First-principles data

At the r²SCAN with HSE06 band edges level, a boron vacancy in B4 Ba2 Se13 [P2$_{1}$/c, monoclinic] (Wyckoff 4e, x = 0.48, y = 0.73, z = 0.4) (remark: further charges may be stable) shows a zero phonon line (electron capture at charge 0) of 1.19 eV, a relaxation energy (electron capture at charge 0) of 0.76 eV, a mean phonon energy (electron capture at charge 0) of 17 meV and a classical barrier to nonradiative capture (electron capture at charge 0) of 0.06 eV.
At the DFT (LDA) level, a (110)-oriented Ru5 Ta4 Zn1 surface [P4/mmm, tetragonal] (6.7 Å thick film) (remark: doubtful: it includes the strain energy of another functional's geometry) shows a surface energy of 2.78 J/m².
According to DFT-r2SCAN, Ba3 In2 O5 Te1 [P4/mmm, tetragonal] (remark: has imaginary modes) has a most imaginary phonon frequency of -25 cm-1.
At the r²SCAN+rVV10 level, Ge2 Mn1 Na2 Se6 [I4/mcm, tetragonal] (T = 300 K) shows a median speed (heat carriers along the best direction) of 1.8 km/s and a median lifetime (heat carriers along the best direction) of 8.8 ps.
According to DFT-HSE06, Cu1 Na4 O3 [Cc, monoclinic] has a sizes of the largest moments within atomic spheres (Cu) of 0.65 μB and a sizes of the largest moments within atomic spheres (O) of 0.11 μB.
At the DFT-r2SCAN level, Pd1 Pt5 Zn6 [P2/m, monoclinic] shows a states at the Fermi level per eV per atom of its element (Pd 4d) of 0.11, a states at the Fermi level per eV per atom of its element (Pt 5d) of 0.13 and a states at the Fermi level per eV per atom of its element (Zn 3d) of 0.008.
At the DFT-r2SCAN level, Au1 In1 Te2 [R3m, rhombohedral] shows a formation energy of -0.27 eV per atom.
At the r²SCAN+rVV10 and r²SCAN level, Ba2 Se5 Si1 [Cm, monoclinic] shows a hole Frohlich coupling of 2.91, a hole polaron binding of 46 meV, a hole polaron mass of 1.6 m_e and a mean longitudinal polar phonon of 15 meV.
According to DFT-r2SCAN, Eu3ZnNb2O9 [P-3m1] has a quadrupole coupling size (Nb) of 5.09 MHz and a highest NQR line (Nb) of 0.849 MHz.
At the r²SCAN+rVV10 level, Br6 K1 Rb1 Zr1 [P$\bar{3}$1c, trigonal] shows a distance to the next valence band of 0.00 eV.
According to PET-OMat-S (machine-learned potential), Ge3 Ti2 [C2/m, monoclinic] has a formation energy of -0.41 eV per atom.
According to r²SCAN+rVV10, Pm-3m ZrRh3(100) on Pm-3m BaZrO3(100) (remark: this method failed a lab check: work of separation) has a work of separation of 1.74 J/m².
According to PET-OMAD-S (machine-learned potential), Cs1 O3 Rb1 Sn2 [R$\bar{3}$m, rhombohedral] (remark: without LO-TO splitting) has a highest zone-center phonon of 662 cm⁻¹.
According to DFT-r2SCAN, Heusler Ni$_{2}$TiGa has a reflectance (450 nm) of 46 %, a reflectance (550 nm) of 52 %, a reflectance (633 nm) of 48 % and a reflectance (650 nm) of 47 %.
At the DFT-r2SCAN level, Al2 Ba1 Ga1 Pd2 [Cmcm, orthorhombic] shows a permittivity at 633 nm (ε1) of -2.0 and a permittivity at 633 nm (ε2) of 19.
According to MACE-MPA-0 (machine-learned potential), InGa3NP2As [Pmm2] (+1.5% biaxial strain in the (001) plane) has a lowest optical phonon at the zone centre (negative if imaginary) of 71.30 cm⁻¹.
At the r²SCAN with HSE06 band edges level, an interstitial arsenic atom in B-Ta$_{2}$O$_{5}$ (in the growth regime where the defect forms most readily) (remark: further charges may be stable) shows a formation energy with Fermi level at valence band top (charge -1) of 8.65 eV, a formation energy with Fermi level at valence band top (charge -2) of 13.48 eV and a formation energy with Fermi level at valence band top (charge -3) of 18.39 eV.
At the r²SCAN+rVV10 with HSE06 band edges level, an yttrium vacancy in Au1 S2 Y1 [R$\bar{3}$m, rhombohedral] (in the growth regime where the defect forms most readily) (remark: further charges may be stable) shows a formation energy with Fermi level in mid gap of 2.19 eV.
According to PET-OMat-S (machine-learned potential), Hf2C [P-31m] has a volume of 16.2 Å³ per atom.
According to DFT-r2SCAN, C on O's site next to interstitial Cu in α-Al2O3 [R-3c] (remark: the host may rearrange around C_O–Cu_i(-3); the host may rearrange around Cu_i(-1); a level of C_O–Cu_i may be missing) has a binding energy (positive if they attract) (C_O(-2) + Cu_i(-1) → C_O–Cu_i(-3)) of 0.94 eV.
According to HSE03, a (10$\bar{1}$1)-oriented Co6 Nb2 Ta5 surface [R$\bar{3}$m, rhombohedral] (4.2 Å thick film) (remark: doubtful: it includes the strain energy of another functional's geometry) has a surface energy of 2.31 J/m².
According to HSE06 + SOC, p-type carriers in Cd1 S1 Se1 Zn1 [P3m1, trigonal] has a Seebeck coefficient at 300 K (doping 1e+18 per cm³) of 456 μV/K, a Seebeck coefficient at 300 K (doping 1e+19 per cm³) of 269 μV/K, a Seebeck coefficient at 300 K (doping 1e+20 per cm³) of 133 μV/K and a Seebeck coefficient at 300 K (doping 1e+21 per cm³) of 48 μV/K.
According to DFT-r2SCAN, Bi3 O12 Sb1 W2 [P1, triclinic] has a shear modulus of 44.4 GPa, a Young's modulus of 105 GPa, a Poisson ratio of 0.18, a density of 8.69 g/cm³, a hydrostatic bulk modulus of 54.2 GPa and a universal anisotropy index of 1.1.
At the DFT-r2SCAN level, RuO2 [C2/m] shows a nearest neighbours (Ru–O) of 1.91 Å.
According to DFT (LDA), Co3 Fe1 [P4/mmm, tetragonal] (remark: not the ground state; doubtful) has a magnetic moment of 0.00 μB per atom.
According to DFT-r2SCAN, B3 Mn5 [I4/mcm, tetragonal] has a permittivity at 633 nm (ε1) of 1.1 and a permittivity at 633 nm (ε2) of 27.
At the DFT-r2SCAN level, In5 S12 Tb3 [P2$_{1}$/m, monoclinic] shows a hole mass (along b) of 1.2 m_e, a hole mass (at 20° from [101]) of 11 m_e and a hole mass (at 16° from [10−1]) of 13 m_e.
According to DFT-PBEsol, Ag1 Ca1 Si2 Zn1 [I$\bar{4}$m2, tetragonal] has a lowest optical phonon at the zone centre (negative if imaginary) of 88.13 cm⁻¹.
According to DFT-r2SCAN, Pd1 Se1 Sn1 [Pca2$_{1}$, orthorhombic] has a plasma frequency of 0.61 eV, a rms Fermi velocity of 2.67 ×10⁵ m/s, a resistivity times mean free path of 400 ×10⁻¹⁶ Ω m², a lowest plasma frequency of 0.57 eV, a highest plasma frequency of 0.63 eV and a resistivity times mean free path along best axis of 350 ×10⁻¹⁶ Ω m².
According to r²SCAN+rVV10, Cs2 Ge1 P2 [Ibam, orthorhombic] has a field gradient Vzz (Cs) of -6.87 ×10²¹ V/m², a field gradient's asymmetry (Cs) of 0.99, a quadrupole coupling size (Cs) of 0.570 MHz, a highest NQR line (Cs) of 0.109 MHz, a field gradient Vzz (Ge) of -1.64 ×10²¹ V/m² and a field gradient's asymmetry (Ge) of 0.39.
According to r²SCAN+rVV10, Br6 Cs2 Na1 Rh1 [P$\bar{3}$m1, trigonal] has a quadrupole coupling size (Na) of 0.786 MHz, a highest NQR line (Na) of 0.393 MHz, a field gradient Vzz (Rh) of -0.055 ×10²¹ V/m², a field gradient's asymmetry (Rh) of 0.00, a field gradient Vzz (Br) of 38.9 ×10²¹ V/m² and a field gradient's asymmetry (Br) of 0.08.
At the DFT-r2SCAN level, CaRuSn2 [Cmcm] shows a mean Bader basin volume (Ca) of 14.1 Å³, a mean Bader basin volume (Ru) of 23.3 Å³ and a mean Bader basin volume (Sn) of 26.0 Å³.